At the GGA-PBEsol level, IrAl5 (Pmmm) shows a lowest optical phonon frequency at Γ (imaginary shown as negative) of 109.8 cm⁻¹.
According to GAM, cubic V<sub>3</sub>SnN (Pm-3m) has a lowest optical phonon frequency at Γ (imaginary shown as negative) of 101.4 cm⁻¹.
According to PBEsol+D3, γ-indium monoselenide (R3m) (shear strain of +4.5% between the [1-100] and [0001] directions) has a lowest optical phonon frequency at Γ (imaginary shown as negative) of 38.83 cm⁻¹.
According to GGA-PBEsol, cubic Fe<sub>3</sub>PdP (Pm-3m) has a lowest optical phonon frequency at Γ (imaginary shown as negative) of -127.5 cm⁻¹.